First-principles data

HgN$_{16}$Nb$_{15}$ in Fmm2, Hg at infinite dilution by r2SCAN → solution energy E$_{sol}$ of the solute 5.22 eV, dissolution energy per dopant atom at saturation 5.22 eV, impurity relaxation volume Ω$_{rel}$ 6.4 Å3
Ta$_{24}$VW$_{7}$ in Fmmm, V at infinite dilution by r2SCAN → solution energy E$_{sol}$ of the solute 0.11 eV, dissolution energy per dopant atom at saturation 0.37 eV, impurity relaxation volume Ω$_{rel}$ -1.1 Å3, vacancy–solute binding energy E$_{b}$ 0.08 eV